compound, space group, case, method, calculated lowest direct band-gap energy E_dir [eV]
tetragonal AcSBr, No. 129, uniaxial strain ∥ [001]: +1.2%, DFT-PBEsol, 3.373